| compound | space group | case | observed | theory | remark | result |
|---|---|---|---|---|---|---|
| B2LaN2Ni2Y | P4mm | - | - | DFT (r2SCAN) | - | resistivity times mean free path along worst axis 12.9 ×10⁻¹⁶ Ω m² |
| Si29.6Ba11.5O35.3N23.6 glass | - | - | - | r2SCAN+rVV10 | a learned potential made the glass | mean Born charge (Ba) 2.68 e; mean Born charge (N) -2.24 e; mean Born charge (O) -1.94 e; mean Born charge (Si) 3.07 e |
| Mo2NaO13P3 | P21/c | - | - | r2SCAN+U | - | electrons per atom (filled shells, Mo 4d) 3.5; band centre from the valence band top (filled shells, Mo 4d) -4.74 eV; electrons per atom (filled shells, P 3p) 1.1; band centre from the valence band top (filled shells, P 3p) -6.47 eV; electrons per atom (filled shells, O 2p) 4.9; band centre from the valence band top (filled shells, O 2p) -4.13 eV |
| Ca19Ag8N7 | Fm-3m | - | - | DFT (r2SCAN) | - | plasma frequency 2.03 eV; rms Fermi velocity 2.56 ×10⁵ m/s; resistivity times mean free path 32.9 ×10⁻¹⁶ Ω m² |
| Ni2Ta3 | I4/mmm | - | - | HISS | - | lowest optical phonon at the zone centre (negative if imaginary) 114.4 cm⁻¹ |
| CaLaMnNbO6 | Pc | - | - | r2SCAN+U and HSE06 | signs depend on the cell's orientation | piezoelectric strain coefficient (d31) -1.0 pC/N; piezoelectric strain coefficient (d32) 2.4 pC/N; piezoelectric strain coefficient (d33) -2.5 pC/N; piezoelectric strain coefficient (d35) 4.9 pC/N |
| WPt2 | Immm | - | - | DFT (r2SCAN) | - | states at the Fermi level per eV per atom of its element (W 5d) 0.83; states at the Fermi level per eV per atom of its element (Pt 5d) 0.32 |
| BaPTe3 | P21/c | neutral Te vacancy, site 4e at 0.14 0.2 0.96, Te-rich | - | r2SCAN+rVV10 | - | unrelaxed formation energy 1.01 eV; change of net moment 0.0 μB |
| Cs3Li2I5 | Imm2 | - | - | DFT-PBEsol | - | static dielectric constant 8 |
| BiLuO4 | P21/c | - | - | r2SCAN+SOC | - | valence spin splitting 0.00 meV; valence spin splitting coefficient α 0.00 eV Å; conduction spin splitting 0.00 meV; conduction spin splitting coefficient α 0.00 eV Å |
| Co6NiPt2Ti3 | C2/m | - | - | AM05 | doubtful: it includes the strain energy of another functional's geometry | formation energy -0.4 eV/atom |
| AgAl2CuS4 | I-42m | N_S defect | - | hybrid DFT (HSE06) | further charges may be stable | transition level above valence band (0/-1) 0.71 eV; transition level below conduction band (0/-1) 1.87 eV |
| Mn8MoNb3 | P1 | - | - | DFT (r2SCAN) | metallic, and in good metals electrons carry most of the heat | bulk over shear modulus 1.22; longitudinal sound speed 5.59 km/s; transverse sound speed 3.50 km/s; mean sound speed 3.85 km/s; Debye temperature 472 K; minimum lattice thermal conductivity 1.2 W/(m K) |
| Al4CoRu3 | I4/mmm | - | - | DFT (r2SCAN) | - | density of states within about 0.2 eV of the Fermi level 0.607 states/eV per atom |
| ordered Hf0.5Zr1.5CSe | P3m1 | - | - | DFT (r2SCAN) | - | width of hyperbolic range 0.00 eV; mean interband ε2 from 800 to 2500 nm 31 |
| ordered InSe0.5S0.5 | R3m | - | - | SCAN+rVV10 | - | volume 25 Å³/atom |
| F2MnTe | R-3m | - | - | r2SCAN+U+rVV10 | - | wavelength (dip in reflectance) 580 nm; reflectance (dip in reflectance) 24 % |
| CdI6K2Sn | R3 | - | - | AM05 | - | bulk modulus 17 GPa |
| PdSi2Zr2 | C2/m | - | - | DFT (r2SCAN) | metallic, and in good metals electrons carry most of the heat | bulk over shear modulus 1.84; longitudinal sound speed 6.43 km/s; transverse sound speed 3.61 km/s; mean sound speed 4.02 km/s; Debye temperature 465 K; minimum lattice thermal conductivity 1.1 W/(m K) |
| Pb3TeZr5 | P63/mcm | - | - | DFT (r2SCAN) | - | permittivity at 633 nm (ε1) 2.0; permittivity at 633 nm (ε2) 16 |
| Rh6Zn5B | Immm | - | - | DFT (r2SCAN) | - | permittivity at 633 nm (ε1) 0.14; permittivity at 633 nm (ε2) 15 |
| In4NAs2Sb | R3m | -3% uniaxial strain along [0001], other dimensions held | - | optB88-vdW | - | calculated band gap 0.0 eV |
| Sc8Ru2Ag | Imm2 | - | - | DFT (r2SCAN) | - | states at the Fermi level 0.80 per eV per atom |
| AuMnO2 | C2/m | - | - | MACE-MPA-0 (machine-learned potential) | not the ground state | lowest optical phonon at the zone centre (negative if imaginary) 112.2 cm⁻¹ |
| CuRh3Zn4 | I4/mmm | - | - | DFT (r2SCAN) | - | quadrupole coupling size (Zn) 4.15 MHz; highest NQR line (Zn) 1.18 MHz |
| Ca3Pt | Pnma | - | - | DFT (r2SCAN) | - | interband ε2 (0.5 eV) 71; interband ε2 (0.75 eV) 37; interband ε2 (1 eV) 27; interband ε2 (1.25 eV) 17; interband ε2 (1.5 eV) 15; interband ε2 (2 eV) 9.2 |
| FrCsPtH2 | Cmcm | - | - | MS2 | - | energy of mixing from Fr2PtH2 and Cs2PtH2 in the I4/mmm structure -0.022 meV/atom |
| Sc3AgAl3Ge2 | P-62m | - | - | DFT (r2SCAN) | - | elastic constant (C11) 155 GPa; elastic constant (C12) 71.9 GPa; elastic constant (C13) 64.4 GPa; elastic constant (C33) 173 GPa; elastic constant (C44) 73.1 GPa |
| manganese distannide (MnSn2) | I4/mcm | - | a = 6.659 Å (CuAl2 (C16) type, X-ray diffraction) | HSEsol | - | lattice constant a 6.864 Å; lattice constant c 5.470 Å |
| ScIn2CrS6 | R3 | - | - | r2SCAN and PBEsol+U | - | strongest infrared line 290 cm-1; strongest infrared line's intensity 1856 km/mol; total infrared intensity 6336 km/mol; highest polar longitudinal frequency 361 cm-1 |
| Ga3NbZn3 | R-3m | - | - | DFT (r2SCAN) | - | interband ε2 (3 eV) 22; interband ε2 (5 eV) 12 |
| Nb8O14Sr | Pbam | at 600 K | - | DFT (r2SCAN) | - | cubic forces at classical thermal displacements percent of harmonic 19; four phonon percent of heat carrying phonons scattering 18; tunnelling percent of conductivity 37 |